Simulation summary

## CaO3 in #113
HSE06 results
unit cell volume (8 atoms): 87.36 Å³

## Pu3GeC in #194
r2SCAN results
unit cell volume: 212.5 Å³
number of atoms in the cell: 10

## HfAg5 in #123
HISS results
unit cell volume (Z = 1): 110.6 Å³

## CaRh2B2 in #70
r2SCAN results
unit cell volume: 574.4 Å³
number of atoms in the cell: 40

## GaAlO3 in #148
PET-MAD-S 1.6+D3(BJ) (machine-learned potential) results
unit cell volume (hexagonal axes, 30 atoms): 270.2 Å³
volume per atom: 9.008 Å³

## VTiCN in R3m
PBEsol results
unit cell volume (hexagonal axes, 12 atoms): 108.7 Å³

## Ba3AlN3 in P63/m
PBEsol results
unit cell volume: 312.5 Å³
number of formula units Z: 2
volume per atom: 22.32 Å³

## Na2In2GeSe6 in #9
revPBE results
unit cell volume (Z = 4): 1417 Å³

## SrNi7C32O32 in R3
r2SCAN+rVV10 results
unit cell volume (hexagonal axes): 3564 Å³
number of formula units Z: 3

## InScN2 in #156
PBEsol results
unit cell volume: 59.13 Å³
number of formula units Z: 1

## SrPdAuAsSb in #129
HSE06 results
unit cell volume: 228.2 Å³
number of atoms in the cell: 10

## In4AlP4Sb in #160
r2SCAN+rVV10+SOC results
unit cell volume (hexagonal axes): 781.7 Å³
number of atoms in the cell: 30

## Fe3(OH)9·H2O in #146
r2SCAN+U+rVV10 results
unit cell volume (hexagonal axes, 216 atoms): 1866 Å³

## Mg6SSe4Te in #156
MACE-MPA-0 (machine-learned potential) results
unit cell volume (12 atoms): 331.2 Å³

## rutile (titanium(IV) oxide)
AM05 results
unit cell volume: 62.32 Å³
number of atoms in the cell: 6

## SrNiGe2 in Cmcm
PET-OMat-S (machine-learned potential) results
unit cell volume: 322.7 Å³
number of formula units Z: 4

## PdGeS3 in #12
r2SCAN+rVV10 results
unit cell volume (Z = 4): 428.0 Å³

## C15 ZrMo2
PBEsol results
unit cell volume: 429.8 Å³
number of atoms in the cell: 24

## Ti2GeO2 in #59
PBEsol results
unit cell volume (Z = 6): 343.2 Å³
volume per atom: 11.44 Å³

## RbBS8 in #5
r2SCAN results
unit cell volume (Z = 2): 515.0 Å³
volume per atom: 25.75 Å³

## Li10Mg(PO4)4 in #6
HSE06 results
unit cell volume: 313.7 Å³
number of formula units Z: 1
volume per atom: 10.12 Å³

## CuHf2O5 in P-6m2
r2SCAN results
unit cell volume: 114.3 Å³
number of formula units Z: 1

## Li4Hf3TiRh4Pb4 in #215
MACE-MPA-0+D3(BJ) (machine-learned potential) results
unit cell volume: 263.0 Å³
number of formula units Z: 1

## Ag4Cl2IBr in #40
r2SCAN results
unit cell volume (32 atoms): 950.0 Å³